| compound | symmetry | theory | result |
|---|---|---|---|
| NaBaSc(BO3)2 | R-3 | r2SCAN meta-GGA | electron mass (in the ab plane) 1.6 m_e; electron mass (along c) 22 m_e |
| ScPuO4 | R-3m | r2SCAN meta-GGA | electron mass (in the ab plane) 2.4 m_e; electron mass (along c) 7.0 m_e |
| BaZrAs2O8 | #12 | r2SCAN meta-GGA | electron mass (along b) 0.61 m_e; electron mass (along a) 1.1 m_e |
| NiTeO4 | P2/m | r2SCAN+U+rVV10 | electron mass (along b) 0.39 m_e; electron mass (at 16° from [10−1]) 0.52 m_e; electron mass (at 9° from [101]) 0.63 m_e |